{"compound": "Zr3Co8Al", "space_group": "#160", "method": "r2SCAN", "Zr-4d N(EF) per eV per Zr atom": 0.54, "Co-3d N(EF) per eV per Co atom": 1.00, "Al-3p N(EF) per eV per Al atom": 0.37}
{"compound": "Pd7CuAg4", "space_group": "#164", "method": "r2SCAN", "Pd-4d N(EF) per eV per Pd atom": 1.02, "Cu-3d N(EF) per eV per Cu atom": 0.13, "Ag-4d N(EF) per eV per Ag atom": 0.059}